| Formula | Symmetry | Case | Method | Remark | Result |
|---|---|---|---|---|---|
| Ru₄FeAl₃ | P4/mmm, #123 | - | MACE-MPA-0 (machine-learned potential) | - | V/N 13.5 Å3/atom |
| BaAuSeF | P4/nmm, #129 | - | SG4 | without LO-TO splitting | highest phonon wavenumber at q = 0 (without LO–TO splitting) 250 1/cm |
| copper metavanadate | P-1, #2 | - | r2SCAN+U | - | shear modulus μ 28 GPa; tensile modulus 69 GPa |
| ZrTiO4 | I41/a | holes | HSE06 with spin–orbit coupling | - | 600 K Seebeck coefficient when doped to 1e+18 carriers per cubic centimeter 779 μV/K; 600 K Seebeck coefficient when doped to 1e+19 carriers per cubic centimeter 581 μV/K; 600 K Seebeck coefficient when doped to 1e+20 carriers per cubic centimeter 385 μV/K; 600 K Seebeck coefficient when doped to 1e+21 carriers per cubic centimeter 205 μV/K |
| Ag₂GaGeS₄ | I-4, #82 | - | HSE06 | - | computed band-gap energy 0.00 eV |
| LaPdO₃ | R-3c, #167 | - | r2SCAN | - | EFG V_zz (La) 12.8 ×10²¹ V/m²; EFG asymmetry parameter η at the La site 0.00; abs(C_Q) for La 64.0 MHz; frequency of the uppermost La NQR line 13.7 MHz; EFG V_zz (O) 13.4 ×10²¹ V/m²; EFG asymmetry parameter η at the O site 0.04 |
| Ir4CoAl5 | P4/mmm | - | r2SCAN | - | compression modulus 235 GPa |
| niobium nitride | P-62m, #189 | Ta(Nb) center (3-fold site), 1 in 18 | r2SCAN+SOC | doubtful: it includes the strain energy of another functional's geometry | substitution energy E_sub 0.01 eV |
| Ru₄Si₃ | Pnma, #62 | neutral V(Ru) center, site 4c at 0.35 0.25 0.24, Ru-rich | r2SCAN | - | defect formation energy (no ionic relaxation) 1.78 eV; net magnetic moment change Δμ 0.0 μ_B |
| Ag2BiCuO4 | P1 | - | HSE06 | - | computed E_g (direct) 1.21 eV; computed band gap with SOC 0.76 eV |
| AgAlBrCl₃ | P1, #1 | - | r2SCAN with spin–orbit coupling | - | energy separation of the spin-split valence bands 7 meV; linear spin-splitting coefficient for holes 0.11 eV Å; conduction-band spin splitting Δ_c 0.00 meV |
| Cd3AsI2Br | Pm | - | r2SCAN+rVV10 | - | effective mass of electrons 0.18 m₀ |
| MgSn2O3 | Pnma | F on O's site, site 4c at 0.04 0.25 0.27 | r2SCAN with HSE06 band edges | further charges may be stable | number of unpaired electrons in the +1 charge state 0.00; number of unpaired electrons in the 0 charge state 1 |
| Fe₁₁Si | Cmmm, #65 | (010) surface, 11.8 Å film | HSE06 | doubtful | work function Φ 4.70 eV |
| Na3Cd3ReO8 | R-3m | - | r2SCAN | - | formation energy from the elements -1.61 eV atom⁻¹ |
| GaSnCl3 | R-3 | - | r2SCAN+rVV10 | - | formation energy from the elements -1.01 eV atom⁻¹ |